Computed values

r2SCAN+rVV10 predicts that WTeSe on BiTeCl (remark: unreliable, as it has next to no gap) has a binding energy of 12.33 meV/Å², a spacing of 3.377 Å and an interface dipole of -0.043 eV.